Simulation summary

- AlZnRh2 (space group P4/mmm): r2SCAN cell volume 52.84 Å³, number of atoms in the cell 4
- Ta4Ba3O12 (space group Im-3m): r2SCAN cell volume V 529.3 Å³, number of formula units Z 2, volume per atom 13.93 Å³
- yttrium platinum antimonide (YPtSb) (space group F-43m): PBEsol cell volume V 278.3 Å³, number of formula units Z 4
- Zn4S3Se (space group P3m1): r2SCAN unit cell volume 162.7 Å³, number of formula units Z 1, volume per atom 20.34 Å³